Computed values

Within r²SCAN, L10 NiZn is found to have a unit cell volume (2 atoms) of 23.12 Å³.

As2Rb2Sn [Ibam, No. 72] was studied in PET-MAD-S 1.6 (machine-learned potential), where its cell volume V equals 740.5 Å³ and its number of atoms in the cell equals 20.

AsMn3Ni3P2 [P-62m, No. 189] was studied in r²SCAN, where its volume of the unit cell equals 113.3 Å³, its number of formula units Z equals 1 and its volume per atom equals 12.59 Å³.

GeSi3 [P3m1, No. 156] was studied in LDA, where its unit cell volume equals 81.21 Å³ and its number of formula units Z equals 1.

Ta2NbW3C5 [P1] was studied in GGA-PBEsol, where its unit cell volume (11 atoms) equals 125.2 Å³.

Within r²SCAN, Ba3Nb5O12Zr [P4/nmm, No. 129] is found to have a unit-cell volume of 575.8 Å³, a number of atoms in the cell of 42 and a volume per atom of 13.71 Å³.

Within GGA-PBE, rhombohedral Ba2BiO6Ta is found to have a volume of the unit cell (hexagonal axes, Z = 3) of 487.6 Å³.

Ag2FeGaS4 [I-4] was studied in r2SCAN+rVV10, where its unit cell volume equals 336.6 Å³ and its number of formula units Z equals 2.

Within r²SCAN, AsBCaPd6 [F-43m, No. 216] is found to have a cell volume (Z = 4) of 552.6 Å³.

Within PET-MAD-S 1.6 (machine-learned potential), SbTi7 [I4/mmm, No. 139] is found to have a volume of the conventional unit cell (16 atoms) of 283.9 Å³.

Within r²SCAN, AsBa2HgSb [P21/m, No. 11] is found to have a cell volume V of 371.4 Å³, a number of atoms in the cell of 10 and a volume per atom of 37.14 Å³.

Within SevenNet-0 (machine-learned potential), Ga3MgSr [I-4m2, No. 119] is found to have a cell volume (10 atoms) of 225.8 Å³.

Within HSE, AlHg2RbTe4 [I222, No. 23] is found to have a volume of the unit cell (Z = 2) of 623.0 Å³.

A15 vanadium-gallium was studied in vdW-DF2, where its unit cell volume (Z = 2) equals 115.2 Å³.

Within r2SCAN-L, AuMg2Rh [Fm-3m, No. 225] is found to have a cell volume (16 atoms) of 256.1 Å³.

Within r²SCAN, F8NbTl3 [P63mc, No. 186] is found to have a unit cell volume (Z = 2) of 414.2 Å³.